Within rMS-RPBEl, InAlTe3 (space group Cc) is found to have a volume of 37 Å³ per atom. Within PET-OMat-S (machine-learned potential), Hf4 Mo1 (space group R-3m, No. 166) is found to have a volume of 21 Å³ per atom.